DFT results

We ran r2SCAN+rVV10 on NaPb$_3$SbS$_5$ (P1) and found that its density is 6.07 g/cm³, its decomposition energy (negative if stable) is 19 meV atom⁻¹ and its atomization energy per atom is 3.57 eV atom⁻¹.